r2SCAN+rVV10 run on amorphous Si-N-O (30 at.% N and 5 at.% O, balance Si, density 2.504 g/cm³) (remark: a learned potential made the glass) finished: harmonic specific heat at 100 K = 0.233 J/(g K), harmonic specific heat at 150 K = 0.396 J/(g K), harmonic specific heat at 200 K = 0.531 J/(g K), harmonic specific heat at 250 K = 0.636 J/(g K), harmonic specific heat at room temperature = 0.719 J/(g K), harmonic specific heat at 400 K = 0.832 J/(g K)
r2SCAN meta-GGA run on AuNb8 (space group I4/mmm) finished: product of resistivity and electron mean free path along the least favourable axis = 12.5 ×10⁻¹⁶ Ω m²
HSE06 + spin-orbit coupling run on zirconium nitride iodide (ZrNI) (space group R-3m), negative charge carriers (e⁻) finished: thermopower at 600 K for a doping level of 1e+18 cm⁻³ = -636 uV/K, thermopower at 600 K for a doping level of 1e+19 cm⁻³ = -438 uV/K, thermopower at 600 K for a doping level of 1e+20 cm⁻³ = -240 uV/K, thermopower at 600 K for a doping level of 1e+21 cm⁻³ = -60 uV/K
r2SCAN + spin-orbit coupling run on gallium arsenide (GaAs) (remark: The undoped crystal's own electrons and holes change the coefficient by 10 μV/K or more up to 10¹⁸ per cm³ at 900 K, and the second set's often at heavier doping and lower temperature too. Those values hang on the gap, and on giving electrons and holes the same relaxation time. r2SCAN usually makes a gap too narrow. HSE06 gives these bands a gap of 1.26 eV) finished: S_undoped(600 K) = -524 uV/K, S_undoped(900 K) = -353 uV/K
r2SCAN meta-GGA run on PdEuP (space group P6_3/mmc) (remark: metallic, and in good metals electrons carry most of the heat) finished: B/G ratio = 2.28, v_l = 4.30 km/s, shear sound velocity = 2.26 km/s, v_m = 2.53 km/s, T_Debye = 274 K, κ_L,min = 0.65 W m-1 K-1
r2SCAN+rVV10 run on EuPb2I6 (space group R-3m) finished: closest Eu–I contact distance = 3.23 angstrom, closest Pb–I contact distance = 3.24 angstrom
r2SCAN meta-GGA run on MoAg6F12 (space group R-3) finished: atomic volume = 15.7 Å³ per atom
r2SCAN meta-GGA run on Ba3MnN3 (space group P63/m) finished: shear modulus = 23.1 GPa, elastic modulus (E) = 58.0 GPa, lateral contraction ratio ν = 0.26, density = 5.31 g/cm³, modulus of hydrostatic compression = 36.5 GPa, universal anisotropic index = 0.39
r2SCAN meta-GGA run on Sc2Se3O10 (space group P2_1/c), temperature: 300 K finished: v_median of heat-carrying phonons = 2.0 km/s
r2SCAN meta-GGA run on Au2Rh2La3Ge4 (space group Immm) finished: product of resistivity and electron mean free path along the least favourable axis = 22.6 ×10⁻¹⁶ Ω m²
r2SCAN meta-GGA run on Sc9In3N2 (space group P-3m1) finished: root-mean-square displacement of scandium along the c axis at 298 K = 0.081 angstrom, root-mean-square displacement of scandium perpendicular to the c axis at 298 K = 0.082 angstrom, root-mean-square displacement of indium along the c axis at 298 K = 0.079 angstrom, root-mean-square displacement of indium perpendicular to the c axis at 298 K = 0.079 angstrom, root-mean-square displacement of nitrogen along the c axis at 298 K = 0.075 angstrom, root-mean-square displacement of nitrogen perpendicular to the c axis at 298 K = 0.075 angstrom
r2SCAN meta-GGA run on GaNiEr3S7 (space group P6_3) finished: hole effective mass in the ab plane = 1.8 m₀, hole effective mass along [001] = 4.0 m₀
r2SCAN+U run on SnMnO4 (space group I-4m2), temperature: 600 K finished: phonon thermal conductivity = 6.4 W m-1 K-1, isotope-pure lattice thermal conductivity (LTC) = 6.4 W m-1 K-1, lattice thermal conductivity κ_L for 100 nm grains = 5.1 W m-1 K-1, phonon thermal diffusivity = 2.0 mm²/s, C_V/V = 3.15 MJ/(m³ K), anharmonic linewidth/frequency (heat-capacity-weighted, %) = 4.8
r2SCAN meta-GGA run on In2Ca2O5 (space group Ima2) finished: conduction-band Fröhlich electron–phonon coupling constant = 1.66, binding energy of the electron polaron = 101 meV, electron effective mass including polaronic renormalisation = 0.49 m₀, hole Fröhlich coupling constant = 3.13, stabilisation energy of the hole polaron = 193 meV, mean polar LO phonon energy = 59 meV
r2SCAN meta-GGA run on PtCo2Fe (space group I-4m2) finished: density of states at the Fermi energy = 0.70 per eV per atom
DFT-LDA run on Ga2ZnMgBaN4 (space group P2/m) finished: E_form = -0.76 eV/atom
r2SCAN with dielectric-dependent hybrid r2SCAN band edges run on amorphous AlLaO3/Si(001) (remark: a learned potential made the glass; this method failed its lab check) finished: valence-band offset ΔE_v (barrier for holes from the semiconductor into the insulator) = 3.20 eV, IPE barrier Φ_e = 3.06 eV [experiment: the interface of Si with LaAlO3: valence band offset 3.2 eV (in size, film, XPS)]
r2SCAN+rVV10 run on amorphous Hf-Mg-O (cation ratio Hf:Mg = 81:19) (remark: a learned potential made the glass) finished: density = 8.656 g/cm³, elastic modulus (E) = 142.688 GPa, average number of nearest neighbors per cation = 6.098, average bond distance = 2.092 angstrom, E_form = -3.610 eV/atom
r2SCAN meta-GGA run on Mg2CaH6 (space group P4/mmm), +1.6% (110) biaxial strain finished: minimum optical phonon frequency ω_min at the Γ point (imaginary modes negative) = 129.6 cm⁻¹, average ε_∞ = 3.522, directionally averaged long-wavelength refractive index = 1.877
DFT (PBEsol) run on Co5MoTi6(010) (space group Cmmm), 12.5 Å thick layer finished: theoretical energy band gap = 0.00 eV
r2SCAN with the coupling to phonons run on Zr4BN2 (space group C2/m) finished: γ (r2SCAN) = 8.06 mJ/(mol K²)
r2SCAN+rVV10 with HSE06 band edges run on F-43m BeTe(110) on F-43m GaP(110) finished: valence band step from the substrate to the film = 0.341 eV, conduction band step from the substrate to the film = 0.512 eV
r2SCAN+SOC run on Ca4YScSe6 (space group C2/m) finished: atomic volume = 24.4 Å³ per atom
r2SCAN meta-GGA run on InPdGe (space group F-43m) finished: wavelength at the reflectance minimum = 680 nm, reflectivity at the dip = 51 %
r2SCAN+rVV10 and r2SCAN run on Rb2N3I (space group P4/mbm) finished: conduction-band Fröhlich electron–phonon coupling constant = 4.39, binding energy of the electron polaron = 89 meV, mean polar LO phonon energy = 19 meV
r2SCAN meta-GGA run on Co3FeZr2 (space group P6_3/mmc) finished: ⟨q_Bader⟩(Zr) = 1.36 e, ⟨q_Bader⟩(Fe) = -0.31 e, ⟨q_Bader⟩(Co) = -0.81 e
r2SCAN meta-GGA run on SnAlMg6 (space group Amm2) finished: density of states at the Fermi energy = 0.35 per eV per atom
r2SCAN+U run on MnAsO4·H2O (space group C2/c) finished: average on-site force constant of Mn = 332 N/m, average on-site force constant of H = 244 N/m, average on-site force constant of As = 766 N/m, average on-site force constant of O = 330 N/m
r2SCAN meta-GGA run on CdMg3Ca2P4 (space group P-3m1), neutral missing Cd atom, μ_Cd at the Cd-rich limit finished: formation energy = 2.56 eV
r2SCAN meta-GGA run on In3LaSr2 (space group Cmmm) finished: ε″ (interband, 3 eV) = 6.8, ε″ (interband, 5 eV) = 3.8
r2SCAN+rVV10 run on HgCd2Se2S (space group Cmc21) finished: first moment of the normalized mercury partial phonon density of states = 57 cm⁻¹, first moment of the normalized cadmium partial phonon density of states = 99 cm⁻¹, first moment of the normalized selenium partial phonon density of states = 148 cm⁻¹, first moment of the normalized sulfur partial phonon density of states = 244 cm⁻¹
r2SCAN meta-GGA run on PdZn3Rb2F12 (space group R-3m) finished: density-of-states mass of conduction electrons = 17 m₀, effective density of states for electrons at room temperature = 1.8e+21 per cm³, energy separation between the two lowest conduction bands = 0.00 eV, hole effective mass m_p* = 1.6 m₀, DOS effective mass m*_DOS (holes) = 3.7 m₀, valence band effective density of states N_v at room temperature = 1.8e+20 per cm³